Computed values

Pb$_7$O$_7$BBr$_3$ [C2/c]; MS2; cell volume V (Z = 8) 3069 Å³
Ti2W4Tc [Cmmm]; r2SCAN meta-GGA; cell volume V (28 atoms) 434.8 Å³
Mn5Al8 [I-43m]; r2SCAN meta-GGA; cell volume V 738.4 Å³; number of atoms in the cell 52
Sn$_2$Ni$_3$Si$_2$ [P2$_1$/m]; r2SCAN meta-GGA; cell volume V (Z = 2) 218.5 Å³
C28H30N4O14S2 [P-1]; r²SCAN+rVV10; cell volume V (Z = 1) 726.2 Å³
manganese monotelluride (MnTe) [I$\bar{4}$m2]; DFT (PBEsol); cell volume V 117.1 Å³; number of atoms in the cell 4; volume per atom 29.28 Å³
α-quartz-type gallium(III) arsenate; rVV10; cell volume V (18 atoms) 249.8 Å³
CaMg3Mn4O12 [Im-3]; r²SCAN+U; cell volume V (40 atoms) 380.0 Å³; volume per atom 9.500 Å³
AlScPAs [R3m]; MACE-MPA-0+D3(BJ) (machine-learned potential); cell volume V (hexagonal axes) 575.1 Å³; number of atoms in the cell 24; volume per atom 23.96 Å³
Sc(OH)2Br [P21/m]; r²SCAN+rVV10; cell volume V 135.4 Å³; number of formula units Z 2; volume per atom 11.28 Å³
VTmBa$_2$O$_6$ [Fm$\bar{3}$m]; PBE+U; cell volume V 566.8 Å³; number of atoms in the cell 40
InN [P-6m2]; vdW-DF2; cell volume V (Z = 1) 29.54 Å³; volume per atom 14.77 Å³
bismuth orthoniobate (BiNbO$_4$) [I4$_1$/a]; r2SCAN meta-GGA; cell volume V 321.3 Å³; number of atoms in the cell 24
Cu$_5$Li$_4$NaTe$_5$ [I$\bar{4}$]; r²SCAN+rVV10; cell volume V 573.9 Å³; number of formula units Z 2
AlCo$_4$ [C2/m]; DFT (PBEsol); cell volume V (10 atoms) 109.7 Å³
diantimony triselenide (Sb$_2$Se$_3$) [P2$_1$/m]; DFT (PBE); cell volume V 305.3 Å³; number of formula units Z 2; volume per atom 30.53 Å³